DFT results

compound  space group  functional  result
Ti2SiSb3  P-4m2  GGA-PBEsol  unit cell volume 115.9 Å³; number of atoms in the cell 6
Li3BiF6  Fm-3m  HSE  unit cell volume (40 atoms) 400.8 Å³